| Compound | Space group | Method | Result |
|---|---|---|---|
| Co2Mn | Cmcm | r2SCAN meta-GGA | cell volume V 120.0 Å³; number of formula units Z 4 |
| CoY2Se | Cmcm | r2SCAN meta-GGA | cell volume V (16 atoms) 365.0 Å³ |
| rock-salt AlP | Fm-3m | DFT-LDA | cell volume V (Z = 4) 125.7 Å³ |
| ordered Al0.25Ga0.75BNAs | P-6m2 | PBE+D3(BJ) | cell volume V (16 atoms) 248.9 Å³ |
| YScIn2Al2N6 | C2 | GGA-PBE | cell volume V 279.8 Å³; number of atoms in the cell 24; volume per atom 11.66 Å³ |
| Al3N2As | I-4m2 | GGA-PBEsol | cell volume V 164.2 Å³; number of atoms in the cell 12 |
| NaSr2C6S2 | P3m1 | r2SCAN meta-GGA | cell volume V 182.9 Å³; number of atoms in the cell 11; volume per atom 16.63 Å³ |
| Ba2MnTcO6 | Fm-3m | r2SCAN meta-GGA | cell volume V 500.8 Å³; number of formula units Z 4 |
| Sc3TlS5 | C2/m | r2SCAN+rVV10 | cell volume V (Z = 4) 810.4 Å³ |
| Ruddlesden-Popper Pb3Ba4O10 | - | SOGGA | cell volume V (34 atoms) 553.4 Å³ |
| InAl2BN4 | Amm2 | MACE-MPA-0+D3(BJ) (machine-learned potential) | cell volume V 446.3 Å³; number of formula units Z 4 |
| Sn2Pd2Mg | Pmmn | r2SCAN meta-GGA | cell volume V 196.8 Å³; number of atoms in the cell 10; volume per atom 19.68 Å³ |
| MoTiHf2C4 | P2/m | r2SCAN meta-GGA | cell volume V 90.24 Å³; number of formula units Z 1 |
| TiSi2C3 | Imm2 | SevenNet-0 (machine-learned potential) | cell volume V 135.5 Å³; number of atoms in the cell 12 |
| MnLiNaF4 | P4_122 | PBE+U | cell volume V 362.9 Å³; number of atoms in the cell 28 |
| high-temperature clinoenstatite (MgSiO3) | - | r2SCAN meta-GGA | cell volume V 428.8 Å³; number of atoms in the cell 40 |
| Mg3(BO3)(OH)3 | P-6m2 | r2SCAN+rVV10 | cell volume V 174.6 Å³; number of formula units Z 1 |
| MgS | F-43m | GGA-PBEsol | cell volume V (Z = 4) 180.4 Å³ |
| LiKS | F-43m | GGA-PBE | cell volume V (12 atoms) 263.4 Å³ |
| ScIBr | P2_1/m | vdW-DF-C09 | cell volume V (Z = 2) 170.8 Å³ |
| LiHNb2O6 | R3 | r2SCAN meta-GGA | cell volume V (hexagonal axes) 291.1 Å³; number of formula units Z 3; volume per atom 9.702 Å³ |
| chalcopyrite AlCuSe2 | I-42d | r2SCAN+rVV10 | cell volume V 341.8 Å³; number of atoms in the cell 16 |
| SrCuSBr | P4/nmm | PET-MAD-S 1.6+D3(BJ) (machine-learned potential) | cell volume V 181.6 Å³; number of formula units Z 2 |
| GdIr2Si2 | I4/mmm | r2SCAN meta-GGA | cell volume V 165.6 Å³; number of formula units Z 2; volume per atom 16.56 Å³ |
| Sn2Pd2Ba | C2/m | HSE06 hybrid DFT | cell volume V 253.2 Å³; number of formula units Z 2; volume per atom 25.32 Å³ |
| Si5C2Ge3 | Cm | GGA-PBEsol | cell volume V 320.3 Å³; number of formula units Z 2; volume per atom 16.01 Å³ |
| Mg3Sc3Cu2 | P-62m | optB88-vdW | cell volume V 160.2 Å³; number of formula units Z 1 |
| ZrCaN2 | R-3m | PET-MAD-S 1.6 (machine-learned potential) | cell volume V (hexagonal axes, Z = 3) 158.9 Å³; volume per atom 13.24 Å³ |
| TlYTe2 | R-3m | r2SCAN+rVV10 | cell volume V (hexagonal axes, Z = 3) 409.3 Å³ |
| PtPdGe2 | Pmn21 | PET-OMat-S (machine-learned potential) | cell volume V 134.1 Å³; number of atoms in the cell 8 |
| Cd2UP2O10 | C2/m | PBEsol+U | cell volume V (30 atoms) 431.0 Å³ |
| FeMnTaSi | F-43m | r2SCAN meta-GGA | cell volume V (Z = 4) 194.4 Å³ |